First-principles data

With CAM-B3LYP, we obtain for Ag3In2GaO6 (C2/m) (remark: doubtful: it includes the strain energy of another functional's geometry) an energy of mixing from AgInO2 and AgGaO2 in the R-3m structure of 14.47 meV/atom.